Formula & Symmetry & Theory & Remark & Magnetic moment [μB per formula unit] \\
\hline
TmPd15In4 & P4/mmm & r2SCAN & 4f moments left out & 0.00 \\